{"compound": "Pd₂Au₈InSn", "space_group": "P1̄", "method": "r2SCAN", "unit cell volume (12 atoms) [Å³]": 213.0, "volume per atom [Å³]": 17.75}
{"compound": "NbBe₂H₉", "space_group": "P422", "method": "r2SCAN", "unit cell volume [Å³]": 104.9, "number of atoms in the cell": 12}
{"compound": "CuHgO₂", "space_group": "P2₁/c", "method": "r2SCAN", "unit cell volume (8 atoms) [Å³]": 104.6}
{"compound": "SnSi₇", "space_group": "R3", "method": "optPBE-vdW", "unit cell volume (hexagonal axes) [Å³]": 486.8, "number of atoms in the cell": 24}
{"compound": "Cd₂PdPuO₆", "space_group": "C2/m", "method": "r2SCAN", "unit cell volume [Å³]": 278.2, "number of formula units Z": 2}
{"compound": "WMo₂CrC₄", "space_group": "Cm", "method": "MACE-MPA-0 (machine-learned potential)", "unit cell volume [Å³]": 317.2, "number of formula units Z": 4}
{"compound": "HfNb₂N", "space_group": "P4/nmm", "method": "PBEsol", "unit cell volume (Z = 2) [Å³]": 118.0, "volume per atom [Å³]": 14.75}
{"compound": "Ge₃PbC₄", "space_group": "Pm", "method": "GFN1-xTB (tight binding)", "unit cell volume (Z = 1) [Å³]": 121.6, "volume per atom [Å³]": 15.20}
{"compound": "Mg₂Zn₃CdSSe₅", "space_group": "P3m1", "method": "PBE", "unit cell volume [Å³]": 300.8, "number of formula units Z": 1}
{"compound": "Y₃Ir₃Sn", "space_group": "Cmcm", "method": "r2SCAN", "unit cell volume (28 atoms) [Å³]": 605.6}
{"compound": "SrCa₄O₅", "space_group": "C2/m", "method": "r2SCAN", "unit cell volume (20 atoms) [Å³]": 288.8, "volume per atom [Å³]": 14.44}
{"compound": "TaTiNbW4Cr", "space_group": "Cm", "method": "MACE-MPA-0 (machine-learned potential)", "unit cell volume [Å³]": 258.4, "number of atoms in the cell": 16}